Simulation summary

1. wurtzite OZn (#186): an estimate of the branch point (r2SCAN) branch-point energy relative to the valence band maximum 2.39 eV